- Ca4Au2Ge (R-3m): MACE-MPA-0 (machine-learned potential) volume of the unit cell (hexagonal axes, 21 atoms) 572.9 Å³
- dicobalt trioxide (No. 15): r²SCAN+U+rVV10 conventional cell volume 866.4 Å³, number of atoms in the cell 80, volume per atom 10.83 Å³